Calculated properties

| crystal | space group | functional | result |
|---|---|---|---|
| Ti2W3 | R-3m, no. 166 | hybrid DFT (HSE06) | unit cell volume (hexagonal axes) 238.5 Å³; number of formula units Z 3 |
| SrCa2Te3 | P-3m1, no. 164 | DFT (PBEsol) | unit cell volume 196.4 Å³; number of formula units Z 1 |
| L12 CrNi3 | - | DFT (PBEsol) | unit cell volume 42.73 Å³; number of atoms in the cell 4; volume per atom 10.68 Å³ |
| Nb3Pd | Pm-3n | DFT (r2SCAN) | unit cell volume 138.4 Å³; number of atoms in the cell 8; volume per atom 17.29 Å³ |
| SbFeO2F2 | C2/c, no. 15 | DFT (r2SCAN) | unit cell volume 314.7 Å³; number of formula units Z 4; volume per atom 13.11 Å³ |
| Ti6Ga2Se | Fm-3m, no. 225 | r²SCAN+SOC | unit cell volume (36 atoms) 638.6 Å³ |
| Ir | Cmcm, no. 63 | TM | unit cell volume (4 atoms) 56.57 Å³ |
| BiNi2TiO6 | Pnma, no. 62 | r²SCAN+U+rVV10 | unit cell volume (Z = 8) 891.2 Å³ |
| PbGe5 | C2/m, no. 12 | PET-OMat-S (machine-learned potential) | unit cell volume (24 atoms) 643.4 Å³ |
| wurtzite SnC | P63mc, no. 186 | SevenNet-l3i5 (machine-learned potential) | unit cell volume 64.98 Å³; number of atoms in the cell 4 |
| TaWSi2C4 | P3m1, no. 156 | AM05 | unit cell volume 93.78 Å³; number of formula units Z 1 |
| ordered Ge0.9Si0.1 | I-4, no. 82 | GAM | unit cell volume 488.1 Å³; number of atoms in the cell 20 |
| ZrTe3 | Pmmn | r²SCAN+D4 | unit cell volume 242.3 Å³; number of atoms in the cell 8 |
| In2AlAs3 | P3m1, no. 156 | PBE+D3(BJ) | unit cell volume 160.5 Å³; number of formula units Z 1 |
| CuInSTe | R3m | rSCAN | unit cell volume (hexagonal axes, Z = 3) 310.6 Å³; volume per atom 25.88 Å³ |
| InGa2As3 | Cm | SevenNet-0+D3(BJ) (machine-learned potential) | unit cell volume (12 atoms) 295.6 Å³ |